DFT results

Formula; Symmetry; experiment; Method; Remark; Formation energy from the elements [eV/atom]
Ba2Sr2Sb3; C2/m; -; r2SCAN+rVV10; -; -1.23
TaPt2; Immm; -; PET-OMat-S (machine-learned potential); -; -0.76
Ag₂IrGa; P4mm, tetragonal; -; DFT-r2SCAN; -; -0.10
LaAgCdAs₂; P3m1, trigonal; -; RPA@r2SCAN; -; -0.74
cubic BaFeO₃; -; -; DFT-r2SCAN; -; -2.20
Zr₃Mn₂Pd; P4/mmm, tetragonal; -; DFT-r2SCAN; -; -0.24
Y4Co3; R-3m; -; DFT-r2SCAN; -; -0.01
NaMo₂O₄F₅; Ama2, orthorhombic; -; HSE06+D3; -; -2.32
NbRu2Ti; Fm-3m; -; RPA@r2SCAN; doubtful: it includes the strain energy of another functional's geometry; -0.47
cubic SrF₂; -; formation enthalpy -1215 kJ/mol, or -4.198 eV/atom (298 K); DFT-PBE; -; -3.93
ZrCu₂Sn; P6₃/mmc, hexagonal; -; LAK; -; -0.22
Ba₆SeTe₃S₂; C2, monoclinic; -; DFT-r2SCAN; doubtful: it includes the strain energy of another functional's geometry; -2.22
Y₂AlSiC; P2₁/m, monoclinic; -; DFT-r2SCAN; -; -0.61
alpha-SnS; -; formation enthalpy -24.3 kcal/mol (298 K); rev-vdW-DF2; -; -0.54
YVNO; P4/mmm, tetragonal; -; DFT-r2SCAN; -; -2.11
CoNiIr; Cmcm, orthorhombic; -; DFT-r2SCAN; -; 0.05
CaHgGe; P6₃/mmc, hexagonal; -; vdW-DF-C09; doubtful: it includes the strain energy of another functional's geometry; -0.65
TaRu2Al3; P4mm; -; DFT (LDA); doubtful: it includes the strain energy of another functional's geometry; -0.53
Ba₂Tb₂Mn₄O₁₁; Ibam, orthorhombic; -; r2SCAN+U; -; -2.82
HfLuB₄; Pmmm, orthorhombic; -; DFT-HSE06; doubtful: it includes the strain energy of another functional's geometry; -0.91
Hf4RhN2; Cmcm; -; DFT-r2SCAN; -; -1.41
RbTe2Se; R3m; -; r2SCAN+rVV10; -; -0.38
TaNbAsN; Cm; -; DFT-r2SCAN; -; -0.76
YRhH₆; R3̄m, rhombohedral; -; DFT-PBEsol; -; -0.46